Computed values

* rhombohedral SnHg2ZnTe4 in R3m: PET-OMat-S (machine-learned potential) ΔEf -0.2 eV per atom
* V2Nb2CN in P3m1: PBEsol average DOS within approximately ±0.2 eV of the Fermi level 0.468 states/eV per atom
* orthorhombic Sn2Te3 in Pnma: r2SCAN+rVV10 calculated energy band gap 0.2 eV
* cubic Ti6PtIn in Pm-3, at 3 gigapascals: SCAN+rVV10 average DOS within approximately ±0.2 eV of the Fermi level 1.032 states/eV per atom
* orthorhombic AlGaN2(100) [wurtzite (11-20)]/hexagonal WS2(0001) heterojunction: r2SCAN+rVV10 with HSE06 band edges ΔEv (AlGaN2 relative to WS2) -1.37 eV, ΔEc (AlGaN2 relative to WS2) 1.52 eV
* hexagonal SrPtCu4 in P-6m2: PET-OMat-S (machine-learned potential) lowest zone-center optical phonon frequency (negative if imaginary) 76.44 cm-1
* hexagonal InTaS2 in P63/mmc: r2SCAN PDOS(EF) of indium 5s orbitals per eV per atom of In 0.20, PDOS(EF) of indium 5p orbitals per eV per atom of In 0.18, PDOS(EF) of tantalum 5d orbitals per eV per atom of Ta 0.70, PDOS(EF) of sulfur 3p orbitals per eV per atom of S 0.12
* tetragonal Pr2Be2SiO7 in P-421m: r2SCAN hole effective mass mh* in the (001) plane 6.9 mₑ, mh* (∥ c) 6.9 mₑ
* CaPtF6 in R-3: r2SCAN ratio of bulk modulus to shear modulus 1.29, longitudinal speed of sound 2.75 km s⁻¹, shear sound velocity 1.70 km s⁻¹, average speed of sound 1.87 km s⁻¹, θD 228 K, κ_min 0.57 W/(m K)
* MnAu8Cu2, film, in (110) orientation,, about 8 Å thick, orientation given in the ordered crystal's axes, with silver in place of the outermost gold: HSE06 E_vac − EF 4.3 eV
* Hf2NiGe in P21/m: r2SCAN stiffness coefficient c11 296 GPa, stiffness coefficient c12 97.8 GPa, stiffness coefficient c13 88.3 GPa, stiffness coefficient c22 228 GPa, stiffness coefficient c23 140 GPa, stiffness coefficient c33 208 GPa
* Hf2ON2 in C2/m: r2SCAN mean atoms-in-molecules (AIM) charge on Hf 2.49 e, mean atoms-in-molecules (AIM) charge on O -1.42 e, mean atoms-in-molecules (AIM) charge on N -1.78 e
* Ir(111)/molybdenum disilicide-structured WSi2(110): r2SCAN+rVV10 interface spacing 2.01 Å
* CaPd2GeSi in P4/nmm: r2SCAN stiffness coefficient c11 151 GPa, stiffness coefficient c12 67.2 GPa, stiffness coefficient c13 99.0 GPa, stiffness coefficient c33 149 GPa, stiffness coefficient c44 39.8 GPa, stiffness coefficient c66 29.1 GPa
* Pm-3m SrMg(100) on Fm-3m CaO(100): r2SCAN+rVV10 (remark: this method failed a lab check: work of separation) ideal work of separation (W_sep) 0.774 J m⁻²
* RbScVCl6 in P-31c: r2SCAN+U+rVV10 shifted to the HSE06 gap refractive index perpendicular to the c axis at 589 nm 1.75, c-axis refractive index at 589 nm 1.71